First-principles data

Calculations on AcFeO3 (Pm-3m) with HSE06 yield a sizes of the largest moments within atomic spheres (Fe) of 3.95 μB.
With r2SCAN, we obtain for half-Heusler LiCdAs a shear modulus of 34 GPa and a Young's modulus of 84 GPa.
Calculations on TiZn2Si (P4/mmm) (-2% biaxial strain in the (001) plane) with PBEsol yield a volume of 13.4 Å³ per atom.
With r2SCAN, we obtain for PdSbF6 (Fm-3m) an interband ε2 (0.5 eV) of 22, an interband ε2 (0.75 eV) of 9.4, an interband ε2 (1 eV) of 5.6, an interband ε2 (1.25 eV) of 1.5, an interband ε2 (1.5 eV) of 0.40 and an interband ε2 (2 eV) of 0.48.